Calculated properties

[DFT-r2SCAN] Dy3FeGaS7 (P63): mean-field ordering temperature excluding 4f moments = 309 K, Curie–Weiss temperature excluding 4f moments = -315 K, total magnon bandwidth W_mag = 41 meV, maximum magnon velocity = 19 km s⁻¹
[DFT-PBEsol] YCoC2 (Amm2): compression modulus = 183 GPa